When zinc hafnium oxide (ZnHfO3) (space group Pnma) is calculated with MACE-MPA-0 (machine-learned potential), the cell volume (20 atoms) is 231.3 Å³ and the volume per atom is 11.57 Å³.
When Cr7HgO12 (space group R-3) is calculated with PBE+U, the cell volume V (hexagonal axes) is 622.2 Å³ and the number of atoms in the cell is 60.
We ran DFT-r2SCAN on BaSF6 (space group C2) and found that its volume of the unit cell is 241.4 Å³ and its number of formula units Z is 2.
When TiNi2Zr (space group Fm-3m) is calculated with DFT-r2SCAN, the cell volume is 237.7 Å³, the number of formula units Z is 4 and the volume per atom is 14.86 Å³.
When CsCdAuS2 (space group Cmme) is calculated with DFT-PBE, the unit cell volume (Z = 4) is 604.2 Å³.
We ran DFT-r2SCAN on ordered Cd0.6Hg0.4Te (space group Imm2) and found that its unit cell volume (20 atoms) is 707.6 Å³.
We ran vdW-DF2 on ordered MoTiS1.5Te2.5 (space group P3m1) and found that its cell volume (12 atoms) is 319.6 Å³ and its volume per atom is 26.63 Å³.
When ordered ZnS0.5Te0.5 (space group P3m1) is calculated with Stillinger-Weber (force field), the conventional cell volume is 97.11 Å³, the number of atoms in the cell is 4 and the volume per atom is 24.28 Å³.
We ran PET-MAD-S 1.6+D3(BJ) (machine-learned potential) on indium gallium arsenide (In4GaAs5) (space group Imm2) and found that its unit cell volume is 536.5 Å³ and its number of formula units Z is 2.
We ran PET-OMAD-S (machine-learned potential) on intermetallic ScAlBi2 (space group R-3m) and found that its conventional cell volume (hexagonal axes) is 311.5 Å³, its number of atoms in the cell is 12 and its volume per atom is 25.96 Å³.
When yttrium scandium nitride (YScN2) (space group P3m1) is calculated with DFT (LDA), the volume of the unit cell is 59.15 Å³ and the number of atoms in the cell is 4.
We ran PET-OMat-S (machine-learned potential) on rosiaite-type MnSb2O6 and found that its unit cell volume (Z = 1) is 114.7 Å³.
When hafnium titanium tungsten carbide (HfTiWC2) (space group R3m) is calculated with DFT-r2SCAN, the cell volume (hexagonal axes) is 187.7 Å³ and the number of formula units Z is 3.
When Pb5C4Ge (space group P3m1) is calculated with CHGNet 0.3.0 (machine-learned potential) (remark: doubtful: it relaxed to a cell whose proportions differ from the given one's by over 8%), the conventional cell volume (Z = 1) is 210.0 Å³.
We ran GFN1-xTB (tight binding) on NbSeS (space group P3m1) and found that its cell volume V (12 atoms) is 193.4 Å³.
When MnTiP2O8 (space group R3) is calculated with r2SCAN+U, the unit cell volume (hexagonal axes, 108 atoms) is 1348 Å³.
We ran DFT-r2SCAN on Be2B2O5 (space group Ima2) and found that its unit cell volume (36 atoms) is 304.9 Å³.
When ordered Ba0.5Sr0.5TiO3 (space group Pmm2) is calculated with SCAN, the conventional cell volume (10 atoms) is 124.2 Å³.
We ran MACE-MPA-0 (machine-learned potential) on intermetallic NbNi2 (space group Cmcm) and found that its conventional cell volume is 160.5 Å³ and its number of formula units Z is 4.
We ran rigid-ion Morse (force field) on MnCoTi2O6 (space group R3) (remark: not the ground state) and found that its volume of the conventional unit cell (hexagonal axes) is 327.2 Å³ and its number of formula units Z is 3.
We ran r2SCAN+rVV10 on intermetallic In4Pd6SnPb (space group C2/m) and found that its conventional cell volume (24 atoms) is 428.9 Å³.
We ran DFT-PBEsol on SnC2N4 (space group Pn-3m) and found that its volume of the unit cell (14 atoms) is 387.8 Å³.
We ran rSCAN on rock-salt SnSe (space group Fm-3m) and found that its unit cell volume is 217.4 Å³ and its number of formula units Z is 4.
When CSi3 (space group P2/m) is calculated with PET-OMat-S (machine-learned potential), the cell volume (8 atoms) is 110.6 Å³.
When ScK2BO4 (space group F-43m) is calculated with DFT-PBEsol, the conventional cell volume (32 atoms) is 481.1 Å³.
When scandium tin selenide (Sc2SnSe4) (space group Pnma) is calculated with r2SCAN+rVV10, the unit cell volume (Z = 4) is 700.8 Å³.
We ran SevenNet-l3i5 (machine-learned potential) on SrCd2Ge2 (space group I4/mmm) and found that its conventional cell volume is 248.6 Å³ and its number of atoms in the cell is 10.
We ran DFT-PBEsol on gallium arsenide (GaAs) (space group I4mm) and found that its unit-cell volume (4 atoms) is 79.88 Å³.
When α-MoSi2 is calculated with r2SCANh, the cell volume V is 79.50 Å³ and the number of formula units Z is 2.
When strontium cadmium oxide (SrCdO2) (space group R-3m) is calculated with vdW-DF-cx, the unit cell volume (hexagonal axes, Z = 3) is 178.2 Å³.
When platinum silicide (PtSi) (space group F-43m) is calculated with PET-OMat-S (machine-learned potential), the unit cell volume (8 atoms) is 159.5 Å³.
When Co2GdSiC (space group Cmcm) is calculated with DFT-r2SCAN, the cell volume (Z = 4) is 261.0 Å³.